First-principles data

When Ti2Os (I4/mmm) is calculated with DFT-PBE, the unit-cell volume (Z = 2) is 92.94 Å³.
When La2LiAg3 (R-3m) is calculated with PET-OMAD-S (machine-learned potential), the cell volume V (hexagonal axes, 18 atoms) is 396.6 Å³.
When rhombohedral MoHfCSi (No. 160) is calculated with DFT-PBEsol, the unit cell volume (hexagonal axes) is 167.6 Å³ and the number of atoms in the cell is 12.
When Mn3GaP (Pm-3m) is calculated with SevenNet-l3i5 (machine-learned potential) (remark: not the ground state), the unit cell volume (Z = 1) is 76.49 Å³ and the volume per atom is 15.30 Å³.
When TaF (R-3m) is calculated with DFT-r2SCAN, the unit cell volume (hexagonal axes, Z = 6) is 173.3 Å³.
When trigonal Cd8TeSe4S3 (No. 156) is calculated with DFT-r2SCAN, the volume of the unit cell (16 atoms) is 452.6 Å³.
When tetragonal Co9CeGe4 (No. 140) is calculated with DFT-r2SCAN, the cell volume V is 739.8 Å³ and the number of formula units Z is 4.
When Mo3S5Se (P3m1) is calculated with HSE06+D3(BJ), the volume of the unit cell (9 atoms) is 152.2 Å³ and the volume per atom is 16.91 Å³.